Calculated properties

Task: estimate the DFT (PBEsol) result for monoclinic InGa3As4 in Pm, monoclinic.
Answer: volume of the conventional unit cell 191.9 Å³, number of formula units Z 1 and volume per atom 23.99 Å³